First-principles data

VB2/ZnO (000-1) Schottky contact / r²SCAN / interfacial energy γ 0.53 J/m2
nickel metavanadate in P-1 / r²SCAN+DMFT at 600 K with no U on the anions / E(α = 5 μm⁻¹) in DMFT (insulator) 2.6 eV / solar absorptance αs of a 200 nm thick film (DMFT) 16.7 % / absorption coefficient at a wavelength of 633 nm from dynamical mean-field theory 0.0 per μm / reflectance at a wavelength of 633 nm from dynamical mean-field theory 20 % / computed paramagnetic bandgap Eg in the dynamical mean-field theory optics calculation 2.3 eV
ZnIn2SeS3 in P1 / r²SCAN+rVV10 / barycentre of the filled part of the Se 4p band referenced to the valence band edge Ev -2.02 eV / S 3p orbital occupancy per atom 4.8 / barycentre of the filled part of the S 3p band referenced to the valence band edge Ev -2.34 eV
PtOs2La6Br3 in C2/m / r²SCAN+rVV10 / La 5d projected DOS at the Fermi level (states/eV per La atom) 0.50 / La 4f projected DOS at the Fermi level (states/eV per La atom) 0.040 / Os 5d projected DOS at the Fermi level (states/eV per Os atom) 0.080 / Pt 5d projected DOS at the Fermi level (states/eV per Pt atom) 0.036 / Br 4p projected DOS at the Fermi level (states/eV per Br atom) 0.036
InSb (100) [F-43m] covered by ZrN (100) [Fm-3m] / r²SCAN+rVV10 / shortest nearest-neighbor distance across the interface 2.64 angstrom / interfacial dipole -2.01 eV
AgSrTeF in P4/nmm, electrons as charge carriers / r²SCAN + spin-orbit coupling / maximum power factor divided by relaxation time at 300 K 2.0 ×10¹⁰ W/(m K² s) / maximum power factor divided by relaxation time at 600 K 5.5 ×10¹⁰ W/(m K² s) / maximum power factor divided by relaxation time at 900 K 9.6 ×10¹⁰ W/(m K² s)
WCa2SrO6 in R3 / r²SCAN shifted to the HSE06 gap / long-wavelength index of refraction 1.95 / electronic dielectric constant 3.81 / refractive index at a wavelength of 589 nm 2.00 / long-wavelength birefringence 0.024 / birefringence Δn at 589 nm 0.025 / Abbe number 30
SnAu3Pd4 in I4/mmm / r²SCAN / V/N 16.5 Å^3/atom
P-43m Cu3VS4(110) on Ia-3 Dy2O3(110) / r²SCAN+rVV10 / W_sep 1.14 J/m2 / shortest nearest-neighbor distance across the interface 1.84 angstrom / interfacial dipole 1.36 eV
LaYInAl in F-43m, on the lattice of LaYInZn / GGA-PBEsol / lowest optical-branch frequency at the BZ center (negative for an imaginary mode) 128.9 cm⁻¹
AgAuPbO2 in C2/c / WC / computed band gap Eg 0.74 eV
AgCaF5 in P-1 / r²SCAN / net magnetization 0.00 μB per atom
SnInAuSe3 in Cmcm / r²SCAN + spin-orbit coupling (remark: The undoped crystal's own electrons and holes change the coefficient by 10 μV/K or more up to 10¹⁹ per cm³ at 600 K and up to 10¹⁹ at 900 K, and the second set's often at heavier doping and lower temperature too. Those values hang on the gap, and on giving electrons and holes the same relaxation time. r2SCAN usually makes a gap too narrow. HSE06 gives these bands a gap of 0.63 eV) / undoped electrical conductivity over relaxation time along the c axis at 300 K 0.0025 ×10¹⁸ per Ω m s / undoped electrical conductivity over relaxation time along the c axis at 600 K 0.20 ×10¹⁸ per Ω m s / undoped electrical conductivity over relaxation time along the c axis at 900 K 1.1 ×10¹⁸ per Ω m s
RhCoLaGe2 in I-4m2 / r²SCAN / mean net atomic charge of La from Bader analysis 1.57 e / mean net atomic charge of Co from Bader analysis -0.10 e / mean net atomic charge of Rh from Bader analysis -0.80 e / mean net atomic charge of Ge from Bader analysis -0.34 e
amorphous Bi55Zr23Ta22 oxide / r²SCAN+rVV10 (remark: a learned potential made the glass; this method failed its lab check; its conductivities tend to be low) / κAF at 100 K 0.308 W m⁻¹ K⁻¹ / κAF at 150 K 0.418 W m⁻¹ K⁻¹ / κAF at 200 K 0.500 W m⁻¹ K⁻¹ / κAF at 250 K 0.558 W m⁻¹ K⁻¹ / κAF at 400 K 0.649 W m⁻¹ K⁻¹ / κAF at 500 K 0.677 W m⁻¹ K⁻¹
BaGeIrO6 in P312 / HSE06 / electronic dielectric constant 4.72 / index of refraction (n) 2.17 / birefringence 0.424 / below-bandgap Fresnel reflectance 0.137 / electronic polarizability 17.4 Å³ per formula unit
NbCr2 in P63/mmc, (10-10) surface, 8.4 Å film / SevenNet-0 (machine-learned potential) / surface formation energy 2.85 J/m2
AuAgZr4N2 in Amm2 / r²SCAN (remark: metallic, and in good metals electrons carry most of the heat) / K/G 2.13 / longitudinal sound velocity 5.45 km s⁻¹ / speed of sound (transverse waves) 2.93 km s⁻¹ / average speed of sound 3.27 km s⁻¹ / characteristic Debye temperature Θ 386 K / κ_min 0.99 W m⁻¹ K⁻¹
amorphous HfSiO4, interstitial copper atom, mean value for the sites sampled / HSE06 (remark: this method failed its lab check; a learned potential made the glass) / E(2+/+) - E_VBM 1.49 eV / E_CBM - E(2+/+) 4.45 eV / E(+/0) - E_VBM 4.94 eV / E_CBM - E(+/0) 0.99 eV / E(0/-) - E_VBM 4.04 eV / E_CBM - E(0/-) 1.90 eV
cubic ye'elimite (calcium sulfoaluminate) / r²SCAN / hull distance 53 meV atom⁻¹ / cohesive energy of the solid 5.97 eV atom⁻¹ / ρ_calc 2.50 g cm⁻³; vs measured: Ca4Al6O12(SO4) (ye'elimite, I4132): density 2.61 g/cm³ (measured specific gravity)
Sn3InPd4Ca2 in P-4m2 / r²SCAN / hyperbolic spectral bandwidth Δ(ħω) 0.00 eV / absorptive part ε2 of the interband dielectric function averaged from 800 to 2500 nm 34
Li2CeP2 in P-3m1, (10-12) surface, ending in P over Li / r²SCAN / directionally averaged tensile surface stress 0.3 N/m
SnPt2Ti2Si in Pm, antimony at the silicon position, 1b site (0.62, 0.5, 0.37), under growth conditions most favorable to the defect / r²SCAN with HSE06 band edges (remark: further charges may be stable) / formation energy in the +1 charge state with the Fermi level at the valence band maximum -1.02 eV / formation energy in the 0 charge state with the Fermi level at the valence band maximum 0.39 eV
V5As in Cmmm / r²SCAN / ε″ (interband, 3 eV) 26 / ε″ (interband, 5 eV) 9.0